Computed values

crystal  space group  functional  result
TlCuSe  Pnma  r2SCAN+rVV10  cell volume V (Z = 4) 275.3 Å³
Cs<sub>2</sub>CdGeSe<sub>4</sub>  I-42m  r2SCAN+rVV10  cell volume V 508.6 Å³; number of formula units Z 2